With r2SCAN+rVV10, we obtain for Rb3VO2S2 (Fmm2) an energy above hull of 35 meV/atom, a cohesive energy of 4.30 eV/atom and a density of 3.21 g/cm³. With DFT-r2SCAN, we obtain for thulium stannate (Fd-3m, No. 227) (remark: 4f levels left out) an energy above hull of 0.0 meV/atom, a density of 8.36 g/cm³ and a formation energy with spin-orbit coupling of -2.867 eV/atom. With DFT-r2SCAN, we obtain for EuBiO2I (P21/m) an energy above hull of 47 meV/atom, a cohesive energy of 4.25 eV/atom, a density of 7.04 g/cm³ and a formation energy with spin-orbit coupling of -1.885 eV/atom. Calculations on UGeTe4 (Cmc21) with r2SCAN+rVV10 yield an energy above hull of 31 meV/atom, a cohesive energy of 3.88 eV/atom, a density of 7.03 g/cm³ and a formation energy with spin-orbit coupling of -0.521 eV/atom. With r2SCAN+rVV10, we obtain for Sr2PuS4 (Pbam, No. 55) an energy above hull of 12 meV/atom, a cohesive energy of 5.04 eV/atom, a density of 4.94 g/cm³ and a formation energy with spin-orbit coupling of -2.214 eV/atom. Calculations on sodium arsenide (P63/mmc, No. 194) with DFT-r2SCAN yield an energy above hull of 0.0 meV/atom, a cohesive energy of 2.08 eV/atom and a density of 2.42 g/cm³. When Na3As (P63/mmc) is measured, the density is 2.37 g/cm³ (Na3As type, X-ray density). Calculations on CsScP2S7 (C2, No. 5) with r2SCAN+rVV10 yield an energy above hull of 0.0 meV/atom, a cohesive energy of 4.07 eV/atom and a density of 2.74 g/cm³. With r2SCAN+rVV10, we obtain for Tl3BiI4Br2 (C2, No. 5) an energy above hull of 56 meV/atom, a cohesive energy of 2.53 eV/atom, a density of 5.83 g/cm³ and a formation energy with spin-orbit coupling of -0.604 eV/atom.